Formula  Space group  Case  Functional  Remark  Result  measured
orthorhombic RuCr2S5  Pmn2_1  -  r2SCAN+rVV10  the magnetic order is undecided  net spin moment 0.19 Bohr magnetons per atom  -
monoclinic Sr2(C2HO4)2(C2O4)·2H2O  P2_1/c  -  r2SCAN+SOC  -  valence-band spin splitting 0.00 meV; k-linear spin-splitting coefficient of the valence band 0.00 eV Å; spin splitting of the conduction band 0.00 meV; conduction-band spin-splitting constant α 0.00 eV Å  -
glassy ZrHfSiOx (Zr:Hf:Si = 67:25:8)  -  -  r2SCAN+rVV10  a learned potential made the glass  Cahill minimum lattice thermal conductivity at 300 K 1.0 W/m·K; Cahill minimum lattice thermal conductivity κ_min at high temperature 1.2 W/m·K; longitudinal acoustic velocity 5.62 km/s; transverse sound velocity 2.90 km/s  -
orthorhombic Co2Hf2Si  Cmmm  -  DFT-r2SCAN  -  magnitude of C_Q(Co) 91.1 MHz; highest Co NQR frequency 19.5 MHz; V_zz(Si) -7.08 ×10²¹ V/m²; silicon electric field gradient (EFG) asymmetry parameter 0.63  -
orthorhombic ZnCuCa  Pnma  -  DFT-r2SCAN  -  C44 32.2 GPa; C55 25.7 GPa; C66 15.9 GPa  -
rhombohedral Ga2CaAs2O7  R32  (0001) facet, terminated by half a layer of Ca, with 3 O beneath  DFT-r2SCAN  -  outward relaxation of surface Ca atoms relative to the slab center -0.67 Å  -
C5H11N3S  P21/c  -  r2SCAN+rVV10  -  minimum hydrogen–nitrogen bond distance d_min 1.02 Å; minimum carbon–hydrogen bond distance d_min 1.09 Å; minimum carbon–nitrogen bond distance d_min 1.34 Å; minimum carbon–sulfur bond distance d_min 1.69 Å  -
orthorhombic Bi3B5O12  Pnma  O vacancy (V_O), site 4c at 0.34 0.25 0.15, in the growth that favours it most  r2SCAN+rVV10 with HSE06 band edges  -  formation energy ΔE_f with the Fermi level at the center of the bandgap 1.22 eV  -
tetragonal In9YLa2  P4/mmm  -  DFT-r2SCAN  -  ρλ along the worst axis 14.7 ×10⁻¹⁶ Ω m²  -
monoclinic CuCeBr6  C2/m  -  r2SCAN+rVV10  -  formation energy relative to the convex hull 65 meV/atom; energy of cohesion 3.36 eV per atom; theoretical density 4.51 g/cm³  -
monoclinic wolframite-type WCuO4  -  -  DFT-r2SCAN  -  G-modulus 59.6 GPa; Young's modulus 157 GPa; transverse contraction ratio 0.32; theoretical density 7.94 g/cm³; bulk modulus of elasticity 132 GPa; universal anisotropy 1.0  WCuO4 (P-1): density 7.5 g/cm³ (298 K), bulk modulus 139 GPa
tetragonal Ir2ZrScLa  I-4m2  -  DFT-r2SCAN  -  V_zz(La) 6.38 ×10²¹ V/m²; lanthanum electric field gradient (EFG) asymmetry parameter 0.00; magnitude of C_Q(La) 31.8 MHz; highest La NQR frequency 6.81 MHz; V_zz(Sc) 2.35 ×10²¹ V/m²; scandium electric field gradient (EFG) asymmetry parameter 0.00  -
tetragonal Zn2OSe  I-42d  -  AFQMC on cohesion (against r2SCAN)  -  auxiliary-field quantum Monte Carlo correction to the cohesive energy 0.01 eV per atom  -
TiTa5Nb2  I4/mmm  -  DFT-r2SCAN  -  unscreened plasma frequency 7.21 eV; RMS Fermi velocity 5.10 ×10⁵ m/s; ρλ 5.17 ×10⁻¹⁶ Ω m²; lowest plasma frequency ω_p 7.14 eV; maximum plasma frequency 7.34 eV; ρ × λ (best axis) 4.97 ×10⁻¹⁶ Ω m²  -
tetragonal SnWV  I4/mmm  (101) facet, 12.5 Å film  vdW-DF3-opt1  -  calculated electronic band gap 0.00 eV  -
rhombohedral Al2Mg3Se6  R3  Cu-for-Mg substitution (Cu_Mg), 1 in 9  DFT-r2SCAN  -  cell length a 7.125 Å; c-axis lattice parameter 19.58 Å; mean dopant-site bond length (CN = 4) 2.416 Å; change in average atomic volume -1.168 %  -
orthorhombic MnSrBaS3  Pnma  -  r2SCAN+rVV10  -  ∂E_g/∂p -46.0 meV/GPa; calculated ∂E_g/∂(ln V) 2.16 eV; calculated volume deformation potential of the minimum direct band gap 2.16 eV; d ln M/d ln V 0.09; bulk modulus of elasticity 47.0 GPa  -
monoclinic CuBa2P2  C2/m  -  r2SCAN+rVV10  -  interband transition threshold 0.94 eV; total solar absorptance of an opaque surface 63 %; T_vis of a 10 nm film 40 %; hyperbolic bandwidth 0.00 eV; avg. Im ε_inter for λ from 800 to 2500 nm 2.9  -
La2Zr2O7  C2/m  O vacancy, site 2c at 0 0 0.5  DD-RSH-CAM  -  E(2-/1-) - E_VBM 6.71 eV; E_CBM - E(2-/1-) 0.49 eV  -
VInO4-V  -  Sn-for-In substitution (Sn_In)  r2SCAN with HSE06 band edges  further charges may be stable  emission bandwidth at 300 K for hole capture by a center of charge 0 0.45 eV  -
tetragonal Cu4SiP8  I4_1/a  (110) facet, Cu-terminated, with P, Cu and P beneath  DFT-r2SCAN  -  outward relaxation of surface Cu atoms relative to the slab center -1.03 Å  -
BaRh2Ga2  Fddd  -  DFT-r2SCAN  -  G-modulus 29.6 GPa; Young's modulus 79.2 GPa; transverse contraction ratio 0.34; theoretical density 7.44 g/cm³; bulk modulus of elasticity 75.7 GPa; universal anisotropy 0.53  -
K2RaNb2O7  I4/mmm  -  DFT-r2SCAN  -  formation energy relative to the convex hull 0.0 meV/atom; energy of cohesion 5.82 eV per atom; theoretical density 5.55 g/cm³; formation energy with SOC -2.823 eV per atom  -
tetragonal Al4Sr  I4/mmm  -  DFT-r2SCAN  -  Al 3p electron count per atom (filled states) 2.4; centre of gravity of the occupied Al 3p states with respect to the Fermi energy -3.19 eV  -